Simulation summary

We ran DFT-r2SCAN on RuSn4Sr [I4/mcm, tetragonal] and found that its field gradient Vzz (Sr) is -6.67 ×10²¹ V/m², its field gradient's asymmetry (Sr) is 0.00, its quadrupole coupling size (Sr) is 49.2 MHz, its highest NQR line (Sr) is 8.20 MHz, its field gradient Vzz (Ru) is 0.43 ×10²¹ V/m² and its field gradient's asymmetry (Ru) is 0.00. When LaMgNiZn2 [Imm2, orthorhombic] is calculated with DFT-r2SCAN, the field gradient Vzz (La) is 4.41 ×10²¹ V/m², the field gradient's asymmetry (La) is 0.57, the quadrupole coupling size (La) is 22.0 MHz, the highest NQR line (La) is 4.55 MHz, the field gradient Vzz (Mg) is -0.82 ×10²¹ V/m² and the field gradient's asymmetry (Mg) is 0.09. When C4H5CuN2S3 [P21/c, monoclinic] is calculated with r2SCAN+rVV10, the field gradient Vzz (Cu) is 4.02 ×10²¹ V/m², the field gradient's asymmetry (Cu) is 0.96, the quadrupole coupling size (Cu) is 21.4 MHz and the highest NQR line (Cu) is 12.2 MHz. We ran DFT-r2SCAN on C14 MoBe2 [P63/mmc] and found that its field gradient Vzz (Mo) is -0.70 ×10²¹ V/m², its field gradient's asymmetry (Mo) is 0.00, its quadrupole coupling size (Mo) is 0.372 MHz and its highest NQR line (Mo) is 0.112 MHz.